## amorphous AlSiO<sub>x</sub>N<sub>y</sub> (Al:Si = 58:42, O:N = 76:24)
DFT (r2SCAN) results
remark: a learned potential made the glass
ΔE<sub>f</sub>: -2.500 eV/atom

## amorphous Al<sub>0.69</sub>Si<sub>0.2</sub>Y<sub>0.11</sub>O<sub>1.6</sub>
DFT (r2SCAN) results
remark: a learned potential made the glass
ΔE<sub>f</sub>: -3.166 eV/atom

## amorphous LaSiAlO<sub>x</sub>N<sub>y</sub> (La:Si:Al = 51:36:13, O:N = 80:20)
DFT (r2SCAN) results
remark: a learned potential made the glass
ΔE<sub>f</sub>: -2.965 eV/atom

## amorphous Si49La46Y5 oxynitride with 27% N
DFT (r2SCAN) results
remark: a learned potential made the glass
ΔE<sub>f</sub>: -2.816 eV/atom

## amorphous Mg<sub>0.52</sub>Al<sub>0.35</sub>Si<sub>0.13</sub>O<sub>1.305</sub>
DFT (r2SCAN) results
remark: a learned potential made the glass
ΔE<sub>f</sub>: -2.955 eV/atom

## amorphous Ge<sub>0.15</sub>As<sub>0.05</sub>Sb<sub>0.18</sub>Se<sub>0.62</sub>
r2SCAN+D3 results
remark: a learned potential made the glass
ΔE<sub>f</sub>: -0.169 eV/atom

## amorphous SiYO<sub>x</sub>N<sub>y</sub> (Si:Y = 94:6, O:N = 91:9)
DFT (r2SCAN) results
remark: a learned potential made the glass
ΔE<sub>f</sub>: -2.753 eV/atom

## amorphous Si57Sc29Y14 oxide
DFT (r2SCAN) results
remark: a learned potential made the glass
ΔE<sub>f</sub>: -3.236 eV/atom